Computed values

Task: estimate the PBEsol+D3(BJ) result for BeCuGaSe3 (Cm).
Answer: unit cell volume (12 atoms) 232.7 Å³ and volume per atom 19.39 Å³

Task: estimate the r²SCAN result for LuZrSn (P4/nmm).
Answer: unit cell volume (Z = 2) 151.2 Å³ and volume per atom 25.20 Å³

Task: estimate the MACE-MPA-0 (machine-learned potential) result for ZrN (P63/mmc).
Answer: unit cell volume 49.11 Å³, number of atoms in the cell 4 and volume per atom 12.28 Å³

Task: estimate the r2SCAN+rVV10 result for Cs2MoO2S2 (C2/c).
Answer: unit cell volume (Z = 4) 770.8 Å³

Task: estimate the r²SCAN result for KNbMoO6 (Cm).
Answer: unit cell volume 252.4 Å³ and number of atoms in the cell 18

Task: estimate the r²SCAN result for HfTiSi (P4/nmm).
Answer: unit cell volume (Z = 2) 102.6 Å³ and volume per atom 17.11 Å³

Task: estimate the r2SCAN+rVV10 result for Bi-II.
Answer: unit cell volume (4 atoms) 132.8 Å³

Task: estimate the BEEF-vdW result for In4SnSe4 (Pa-3).
Answer: unit cell volume 2285 Å³ and number of atoms in the cell 72

Task: estimate the rSCAN result for MgAg2In (Fm-3m).
Answer: unit cell volume 299.2 Å³ and number of formula units Z 4

Task: estimate the PBEsol result for ZrNb2CN2 (Immm).
Answer: unit cell volume (Z = 2) 133.7 Å³

Q: What does r²SCAN give for K2Li2(SeO3)(SeO4) (P1)?
A: The unit cell volume (13 atoms) is 208.4 Å³.

Q: What does PBE give for TaGeSi (P3212)?
A: The unit cell volume (9 atoms) is 139.9 Å³ and the volume per atom is 15.55 Å³.

Task: estimate the r²SCAN result for NaZnSb (P4/nmm).
Answer: unit cell volume 145.5 Å³ and number of atoms in the cell 6

Q: What does r²SCAN give for K2MnP (P4/nmm)?
A: The unit cell volume (Z = 2) is 307.6 Å³ and the volume per atom is 38.45 Å³.

Q: What does PBE give for LiSc (P4/mmm)?
A: The unit cell volume (Z = 1) is 44.69 Å³.

Q: What does r²SCAN give for Ca2CdSbBi (Cmc21)?
A: The unit cell volume (20 atoms) is 611.7 Å³.